Simulation summary

monoclinic Ga$_3$PAsSb [Cm, #8] / PET-OMat-S (machine-learned potential) / unit cell volume: 296.0 Å³ / number of formula units Z: 2
trigonal Ti$_6$O [P-31m, #162] / TPSS / unit cell volume: 105.2 Å³ / number of formula units Z: 1
monoclinic V$_2$NiAs [P2$_1$/m, #11] / DFT-PBEsol / unit-cell volume (8 atoms): 103.9 Å³
TaSbO4 [P21/c] / hybrid DFT (HSE06) / unit cell volume (Z = 4): 347.0 Å³
tetragonal La$_2$MgRu$_2$ [P4/mbm, #127] / DFT (r2SCAN) / cell volume V (Z = 2): 233.3 Å³
orthorhombic Hf$_2$TaAlC$_4$ [Pmmm, #47] / DFT-PBEsol / conventional cell volume (Z = 1): 90.95 Å³ / volume per atom: 11.37 Å³
orthorhombic VWIrAu [Pmmm, #47] / HSE12 / cell volume V (Z = 1): 58.49 Å³ / volume per atom: 14.62 Å³
orthorhombic VO$_2$ [Pmma, #51] / r²SCAN+U / unit cell volume (12 atoms): 118.3 Å³
hexagonal Tl$_3$AsO$_4$ [P6$_3$mc, #186] / DFT-PBE / volume of the conventional unit cell: 355.4 Å³ / number of atoms in the cell: 16 / volume per atom: 22.21 Å³
Pd8Sn3PbGe4 [Cm] / PET-OMAD-S (machine-learned potential) / cell volume V: 561.1 Å³ / number of atoms in the cell: 32
tetragonal Li$_2$SiF$_6$ [P4$_2$/mnm, #136] / DFT-PBE / cell volume (Z = 2): 181.8 Å³
InBiO4 [Cmmm] / DFT (LDA) / cell volume V (12 atoms): 157.3 Å³
tetragonal SrAl$_2$TiO$_6$ [I-42m, #121] / DFT (r2SCAN) / cell volume (Z = 2): 197.7 Å³ / volume per atom: 9.887 Å³
monoclinic InAl$_3$Bi$_4$ [Cm, #8] / PBE0+SOC / unit cell volume (16 atoms): 537.2 Å³ / volume per atom: 33.57 Å³
monoclinic Ca$_2$CrSbO$_6$ [C2/m, #12] / PET-OMat-S (machine-learned potential) / cell volume V (Z = 2): 240.7 Å³ / volume per atom: 12.03 Å³
B2 PdAl [Pm-3m, #221] / DFT (r2SCAN) / unit cell volume: 28.40 Å³ / number of atoms in the cell: 2